{"compound": "Y3PdHg2", "space_group": "P-3m1", "method": "DFT (PBEsol)", "volume of the unit cell [Å³]": 139.7, "number of formula units Z": 1, "volume per atom [Å³]": 23.28}
{"compound": "triclinic Ge3B4O8Te4", "space_group": "P1", "method": "DFT (PBE)", "volume of the unit cell [Å³]": 543.0, "number of formula units Z": 1, "volume per atom [Å³]": 28.58}
{"compound": "trigonal Sr3Bi2", "space_group": "P-3m1", "method": "DFT (PBEsol)", "volume of the unit cell [Å³]": 195.9, "number of formula units Z": 1}
{"compound": "rhombohedral Zr4O4Se3S", "space_group": "R3", "method": "DFT (r2SCAN)", "volume of the unit cell (hexagonal axes, Z = 3) [Å³]": 590.0, "volume per atom [Å³]": 16.39}